crystal & symmetry & case & theory & work function φ [eV] \\
\hline
Ce1 Co1 Ge1 & P4/nmm, #129 & (100) surface, 4.1 Å thick & BEEF-vdW & 3.13 \\
Cr3N2 & R-3c & (10-10) surface, ending in half a plane of Cr3N2 over Cr3N2 & r²SCAN & 3.78 \\
C3 Ta2 V2 & C2/m, #12 & (100) surface, top layer C, then Ta & r²SCAN & 5.66 \\
MnPtSb & F-43m & (100) surface, ending in half a plane of Pt over MnSb & r²SCAN & 4.60 \\
Zr3O & R32 & (10-10) surface, ending in Zr3O over Zr3O & r²SCAN & 3.10 \\
Si1 Ta1 V1 & Pnma, #62 & (001) surface, 3.9 Å thick & SCAN+rVV10 & 4.61 \\
Zr3Zn11 & Immm & (012) surface & r²SCAN & 4.17 \\
B1 Mo4 Si1 & P4/mcc, #124 & (101) surface, 3.7 Å thick & r²SCAN & 4.05 \\
O1 Sn3 Zr5 & P6$_3$/mcm, #193 & (0001) surface & r²SCAN+rVV10 & 3.39 \\
Cr1 P1 Ti1 & P$\bar{6}$2m, #189 & (11$\bar{2}$1) surface, top layer 2 P, then 2 Ti & r²SCAN & 4.39 \\
Ag2 In1 Mg8 & Imm2, #44 & (010) surface, 14.2 Å thick & v2-sregTM & 3.69 \\
La7 Pt3 & P6$_3$mc, #186 & (10$\bar{1}$0) surface, top layer La, then 2 La & r²SCAN & 2.56 \\
Si2 Ta1 Ti2 & P4/mbm, #127 & (221) surface & r²SCAN & 4.25 \\
Al4 Co3 & R$\bar{3}$m, #166 & (0001) surface, 6.4 Å thick & GGA-PBEsol & 4.37 \\
CaMg3 & P63/mmc & (10-11) surface, 11.8 Å film & optB88-vdW & 3.64 \\
Au1 Co1 S2 & P2/c, #13 & (010) surface, 13.2 Å thick & r²SCAN+rVV10 & 5.12 \\